monoclinic BaVS3 (barium vanadium sulfide) in Cc, (010) slab, S-terminated, with Ba beneath, from the bulk band edges
functional: HSE06 hybrid DFT
conduction band minimum below the vacuum level: 2.9 eV

B1 sodium hydride, (210) slab, terminated by a half-occupied layer of NaH, with NaH beneath, from the bulk band edges
functional: HSE06 hybrid DFT
conduction band minimum below the vacuum level: 0.2 eV

orthorhombic ScInO3 in Pnma, (121) slab, O-terminated, with 3 O beneath, from the bulk band edges
functional: HSE06 hybrid DFT
conduction band minimum below the vacuum level: 2.9 eV

tetragonal CdHg4Te5 in I-4m2, (100) slab, 6.9 Å thick
functional: r2SCAN meta-GGA
conduction band minimum below the vacuum level: 4.1 eV